Computed values

| crystal | space group | system | theory | remark | result |
|---|---|---|---|---|---|
| AmPd$_2$Au$_3$ | P6/mmm | - | DFT-r2SCAN | - | E$_{form}$ -0.50 eV atom⁻¹ |
| SrAlOsO$_6$ | P312 | - | DFT-r2SCAN | - | strontium electric field gradient (V$_{zz}$) -2.10 ×10²¹ V/m²; EFG asymmetry parameter η at the Sr site 0.03; Sr quadrupolar coupling constant C$_Q$ (absolute value) 15.5 MHz; highest Sr NQR frequency 2.58 MHz; aluminum electric field gradient (V$_{zz}$) -0.156 ×10²¹ V/m²; EFG asymmetry parameter η at the Al site 0.57 |
| YBi2NpO8 | Cmmm | - | DFT-r2SCAN | - | theoretical smallest direct gap 0.30 eV; theoretical band-gap energy (incl. SOC) 0.22 eV |
| MgBeSe$_2$ | I-42d | vacancy on the Mg sublattice | r²SCAN with HSE06 band edges | further charges may be stable | ZPL of the conduction-band-to-defect transition (initial charge state -1) 1.86 eV; Franck-Condon shift d$_{FC}$ for capture of an electron by a center of charge -1 0.47 eV; ⟨ħω⟩ (e⁻ capture, initial q = -1) 44 meV; HR factor S, lower limit (e⁻ capture, charge state -1) 10.7; classical electron capture barrier ΔE$_b$ (initial charge -1) 1.04 eV; E$_{em}$ (radiative e⁻ capture, initial charge -1) 1.39 eV |
| wurtzite AlN | P63mc | Be on Al's site next to a vacancy of N | DFT-HSE06 | - | pairing energy ((Be$_{Al}$–V$_{N}$)$^{••}$ from Be$_{Al}^{×}$ + V$_{N}^{••}$, positive if bound) 2.85 eV; pairing energy ((Be$_{Al}$–V$_{N}$)$^{•}$ from Be$_{Al}^{×}$ + V$_{N}^{•}$, positive if bound) 2.19 eV; pairing energy ((Be$_{Al}$–V$_{N}$)$^{×}$ from Be$_{Al}$′ + V$_{N}^{•}$, positive if bound) 1.46 eV; pairing energy ((Be$_{Al}$–V$_{N}$)′ from Be$_{Al}$′ + V$_{N}^{×}$, positive if bound) 0.61 eV |
| YNi2Sn | Pmma | - | DFT-r2SCAN | - | Fermi-level density of states 0.59 per eV per atom |
| vacancy-ordered double perovskite Rb2TeCl6 | Fm-3m | - | r²SCAN+rVV10 | - | electron effective mass m* 0.58 m₀ |
| TaMnRuSn | F-43m | - | DFT-HSE06 | - | theoretical smallest direct gap 1.67 eV; theoretical band-gap energy (incl. SOC) 0.65 eV; theoretical lowest direct bandgap including spin-orbit interaction 1.63 eV |
| Hf5Mn4Cu | P4/mmm | +2.4% uniaxial strain along [110], other dimensions held | MACE-MPA-0 (machine-learned potential) | - | E$_{strained}$ − E$_{unstrained}$ 5.951 meV/atom; uniaxial stress σ (positive in tension) 4.827 GPa |
| rhombohedral Sb$_2$Te$_2$Se (0001)/cubic GaAs (111)A, fit 2 | - | - | r²SCAN+rVV10 | - | W$_{sep}$ 0.432 J/m2; shortest distance across the interface 3.07 angstrom; interface dipole potential step ΔV -0.395 eV |
| CsCu$_4$Se$_3$ | P4/mmm | - | DFT-r2SCAN | - | Cu quadrupolar coupling constant C$_Q$ (absolute value) 19.2 MHz; highest Cu NQR frequency 9.68 MHz |
| monoclinic SrNb$_2$O$_6$ | - | Nb-on-Sr antisite defect | r²SCAN with HSE06 band edges | further charges may be stable | no-phonon line energy for hole trapping by the defect in charge state +2 3.30 eV; E$_{rel}$ (h⁺ capture at q = +2) 0.96 eV; average phonon energy ⟨ħω⟩ for hole trapping at a defect of charge +2 67 meV; Huang–Rhys factor (lower bound) for hole capture in the +2 charge state 14.4; peak emission energy E$_{em}$ for hole capture at charge +2 (if radiative) 2.34 eV |
| ordered CdS$_{0.25}$Se$_{0.5}$Te$_{0.25}$ (1 0 0) surface | I-42m | 6.1 Å film | DFT-HSE06 | - | theoretical band-gap energy 3.04 eV |
| VSi2 on 6H-SiC(0001) | - | - | DFT-r2SCAN | - | interfacial energy 2.46 J/m2 |
| AgSbF$_6$ | Ia-3 | hole transport | r²SCAN + spin-orbit coupling | The holes are so heavy that they may hop rather than move in bands, which the calculation assumes | Seebeck coefficient S at T = 900 K and doping concentration 1e+18 cm⁻³ 862 uV/K; Seebeck coefficient S at T = 900 K and doping concentration 1e+19 cm⁻³ 664 uV/K; Seebeck coefficient S at T = 900 K and doping concentration 1e+20 cm⁻³ 465 uV/K; Seebeck coefficient S at T = 900 K and doping concentration 1e+21 cm⁻³ 266 uV/K |
| DySBr | Pmmn | - | r²SCAN+rVV10 | - | sulfur electric field gradient (V$_{zz}$) 0.74 ×10²¹ V/m²; EFG asymmetry parameter η at the S site 0.84; S quadrupolar coupling constant C$_Q$ (absolute value) 1.25 MHz; highest S NQR frequency 0.693 MHz; bromine electric field gradient (V$_{zz}$) -7.99 ×10²¹ V/m²; EFG asymmetry parameter η at the Br site 0.35 |
| LaGa3 | P63/mmc | - | DFT-r2SCAN | - | average net Bader charge per La atom 1.41 e; average net Bader charge per Ga atom -0.47 e |
| Y$_6$CN$_2$ | C2/m | - | DFT-r2SCAN | - | shear modulus of elasticity 42 GPa; elastic modulus 107 GPa |
| monoclinic AlWO$_4$ (20-1)/rhombohedral MoS$_2$ (0001) | - | - | r²SCAN+rVV10 | - | W$_{sep}$ 0.320 J/m2; shortest distance across the interface 2.90 angstrom; interface dipole potential step ΔV 0.404 eV |
| TaVO$_4$ | C2/m | - | r²SCAN+U | - | Ta a-axis RMS displacement at 298 K 0.058 angstrom; rms displacement of Ta along the b axis at 298 K 0.054 angstrom; rms displacement of Ta along c at 298 K 0.058 angstrom; V a-axis RMS displacement at 298 K 0.064 angstrom; rms displacement of V along the b axis at 298 K 0.060 angstrom; rms displacement of V along c at 298 K 0.062 angstrom |
| A-type Y2O3 | P-3m1 | (01-11) surface, ending in O over Y, from the bulk band edges | DFT-r2SCAN | - | VBM depth below vacuum 5.68 eV |
| ordered Zr$_{0.5}$Ti$_{0.5}$CoSb | Pm | - | DFT-r2SCAN | - | electron effective mass m* 1.80 m₀ |
| In$_5$S$_5$Br | Pmn2$_1$ | n-type conduction | HSE06 + spin-orbit coupling | - | peak τ-scaled power factor σS²/τ at room temperature 10 ×10¹⁰ W/(m K² s); peak τ-scaled power factor σS²/τ at 600 K 20 ×10¹⁰ W/(m K² s); peak τ-scaled power factor σS²/τ at 900 K 27 ×10¹⁰ W/(m K² s) |
| K$_2$IrF$_6$ (01-11) surface | P-3m1 | outermost layer 2 F, subsurface F | DFT-r2SCAN | - | theoretical band gap at the surface 0.36 eV |
| Sr$_4$GeTeI$_2$ | P2/m | neutral Te-on-Sr antisite defect (next to 2 Ge, 3 I and 1 Te), 32-atom cell, from the pure elements | vdW-DF3-opt2 | doubtful: it includes the strain energy of another functional's geometry | energy of formation 0.65 eV |
| InBSb$_2$ | P-4m2 | +2% uniaxial strain along [100] | DFT-PBEsol | - | lowest zone-centre optic mode frequency (negative when imaginary) 24.47 1/cm |
| NbCoRuGa | F-43m | - | DFT-r2SCAN | - | Fermi-level density of states 0.36 per eV per atom |
| Pt$_2$Ni$_3$ | R-3m | Co on the Pt site, 1 in 14 | DFT-PBEsol | - | DOS near E$_F$ (about ±0.4 eV) 1.421 states/eV per atom; spin polarization around the Fermi energy -57.29 %; total magnetization of the cell 20.09 Bohr magnetons; maximum spin magnetic moment on a single atom 1.821 Bohr magnetons |
| Li$_2$Sc$_4$HfV$_2$N$_8$ | P3m1 | double counting: fixed, bands: r2scan, kelvin: 600 | r²SCAN+DMFT at 600 K with a fixed double counting, paramagnetic | - | paramagnetic DMFT band gap 0.0 eV; largest long-lived local moment of the paramagnet along a single axis from dynamical mean-field theory 0.81 Bohr magnetons; largest unscreened (instantaneous) local moment along one axis within DMFT 1.89 Bohr magnetons |
| ordered CuIn$_{0.5}$Al$_{0.5}$SeS | C2 | n-type conduction | HSE06 + spin-orbit coupling | - | peak τ-scaled power factor σS²/τ at room temperature 1.7 ×10¹⁰ W/(m K² s); peak τ-scaled power factor σS²/τ at 600 K 4.5 ×10¹⁰ W/(m K² s); peak τ-scaled power factor σS²/τ at 900 K 8.1 ×10¹⁰ W/(m K² s) |
| AgBiSn$_2$Te$_4$ | P2/m | - | r²SCAN+rVV10 | - | bulk resistivity times mean free path along the axis where the product is largest 130 ×10⁻¹⁶ Ω m² |
| Ba$_4$CaHg$_2$Si$_2$ | I4/mcm | - | r²SCAN+rVV10 | - | calculated density 5.60 g cm⁻³; E$_{hull}$ (compound itself excluded from the hull) 127 meV/atom; cohesion energy 2.92 eV atom⁻¹; DOS(E$_F$) 0.62 per eV per atom |